| Formula | Space group | Functional | DOS at EF with SOC [per eV per atom] | Spin-orbit-corrected cohesive energy E_coh [eV atom⁻¹] |
|---|---|---|---|---|
| D024 HfPt3 | P63/mmc | r2SCAN meta-GGA | 0.08 | 6.49 |